First-principles data

crystal, symmetry, system, lab value, method, remark, result
Ga3O3N, R-3m, -, -, r²SCAN, -, energy above hull 49 meV/atom; cohesive energy 4.75 eV/atom; density 6.28 g/cm³
ScInN2, P3m1, -, -, PET-OMat-S (machine-learned potential), without LO-TO splitting, highest zone-center phonon frequency 556 cm-1
ZrSmF7, "P21/c, no. 14", -, -, r²SCAN, -, nearest neighbours (Zr–F) 2.01 Å; nearest neighbours (Sm–F) 2.24 Å
tavorite-type iron(III) sulfate fluoride, "C2/c, no. 15", evaluated at temperature T = 600 K, -, r2SCAN+U, -, cubic forces at classical thermal displacements percent of harmonic 20
NbTaZr, "Imma, no. 74", -, -, r²SCAN, -, mean interband ε2 from 800 to 2500 nm 43
Zn6PdRh, "P4/mmm, no. 123", -, -, r²SCAN, -, field gradient Vzz (Rh) 0.01 ×10²¹ V/m²
La4GaPS2, P2/m, -, -, r2SCAN+rVV10, -, elastic constant (C44) 53.0 GPa; elastic constant (C55) 55.8 GPa; elastic constant (C66) 41.3 GPa; elastic constant (C15) -20.3 GPa; elastic constant (C25) 22.6 GPa; elastic constant (C35) 1.0 GPa
Cs2Mg(SeO4)2·6H2O Tutton's salt, -, -, -, r2SCAN with spin–orbit coupling, -, valence spin splitting 0.00 meV; valence spin splitting coefficient α 0.00 eV Å; conduction spin splitting 0.00 meV; conduction spin splitting coefficient α 0.00 eV Å
GaAlTe3, "Cc, no. 9", -, -, LDA, doubtful: it includes the strain energy of another functional's geometry, formation energy -0.3 eV/atom
Ta2Sn2S7Se, P3m1, -, -, HSE12s, -, density of states within about 0.4 eV of the Fermi level 0.262 states/eV per atom
AlCaAsO, "P63mc, no. 186", -, -, r²SCAN, -, strongest Raman line 320 cm-1; strongest Raman line percent of area 39; strongest Raman line efficiency 260 ×10⁻⁹ per cm per sr; total Raman efficiency 670 ×10⁻⁹ per cm per sr; mean electronic permittivity 5.79
BeLuLa3S7, "P63, no. 173", evaluated at temperature T = 600 K, -, r²SCAN, -, lattice thermal conductivity (a) 0.86 W/(m K); lattice thermal conductivity (b) 0.86 W/(m K); lattice thermal conductivity (c) 1.4 W/(m K)
Y3AgSnSe7, P63, -, -, r²SCAN, -, "electrons per atom (filled shells, Se 4p) 4.7; band centre from the valence band top (filled shells, Se 4p) -2.29 eV"
Ta6Nb3Te2S3, P21/m, -, -, r²SCAN, -, plasma frequency 1.89 eV; rms Fermi velocity 2.41 ×10⁵ m/s; resistivity times mean free path 36.0 ×10⁻¹⁶ Ω m²; lowest plasma frequency 1.51 eV; highest plasma frequency 2.23 eV; resistivity times mean free path along best axis 26.0 ×10⁻¹⁶ Ω m²
Zn2CoO4, P4122, -, -, r2SCAN+U and HSE06, -, elastic constant (C11) 298 GPa; elastic constant (C12) 115 GPa; elastic constant (C13) 152 GPa; elastic constant (C33) 239 GPa; elastic constant (C44) 83.7 GPa; elastic constant (C66) 52.4 GPa
SnIn2Ag8, "C2/m, no. 12", -, -, r²SCAN, -, shortest distance between two atoms 2.885 Å
NbV2Mo3, P4/mmm, -, -, r²SCAN, -, plasma frequency 7.33 eV; rms Fermi velocity 7.15 ×10⁵ m/s; resistivity times mean free path 6.95 ×10⁻¹⁶ Ω m²; lowest plasma frequency 6.46 eV; highest plasma frequency 7.73 eV; resistivity times mean free path along best axis 6.29 ×10⁻¹⁶ Ω m²
PbMo3B4O12, "C2, no. 5", -, -, r2SCAN+U, -, hole mass (at 6° from c) 6.3 m_e; hole mass (along b) 15 m_e; hole mass (at 6° from the normal to the bc plane) 19 m_e
PuIn3Cl6, "P21/c, no. 14", -, -, r2SCAN+U, -, other spins edge below the valence band top 0.37 eV; other spins edge above the conduction band bottom 1.05 eV
Al3TiHf2, "P63/mmc, no. 194", -, -, r²SCAN, -, mean Bader basin volume (Hf) 18.4 Å³; mean Bader basin volume (Ti) 13.2 Å³; mean Bader basin volume (Al) 19.2 Å³
Ra3Cm2MoO9, "P-3m1, no. 164", -, -, HSE06, -, theoretical least direct gap 2.56 eV; theoretical band gap with spin-orbit coupling 2.08 eV
Ni2H, Pnnm, -, "NiH0.5 (alloy): formation enthalpy -2.2 kJ/mol (298 K, calorimetry)", r²SCAN, -, formation energy 0.0 eV/atom
ditantalum pentoxide (Ta2O5), "Cm, no. 8", "N_{O}, 2a position (0.32, 0, 0.16), optimal growth conditions for forming this defect", -, r2SCAN with HSE06 band edges, further charges may be stable, formation energy with Fermi level in mid gap 2.51 eV
Li2MnH4, Cmmm, -, -, r²SCAN, -, mean energy to give off all its H2 1.03 eV per molecule; mass that it can give off as H2 5.53 %